Simulation summary

La3Fe2Al3 (#12) by DFT-r2SCAN -> calculated energy band gap 0.00 eV
PdCrSnO6 (#102) by DFT-r2SCAN -> Pugh's ratio B/G 2.50, speed of longitudinal sound waves 7.39 km s⁻¹, vt 3.77 km s⁻¹, mean sound velocity vm 4.23 km s⁻¹, Debye temperature 571 K, lower limit of lattice thermal conductivity 1.7 W/(m K)
Zr2Pd2SnGe (#6), 119Sn Mössbauer spectrum by DFT-r2SCAN -> site-averaged isomer shift δIS (CaSnO3 or SnO2 reference) 1.56 mm/s
BaCu2Ga (#166) by DFT-r2SCAN -> absorption cross section per particle volume (C_abs/V) for a small sphere immersed in water, 400 to 700 nm 34 μm²/μm³, absorption cross section per particle volume (C_abs/V) for a small sphere immersed in water, 700 to 1350 nm 6.4 μm²/μm³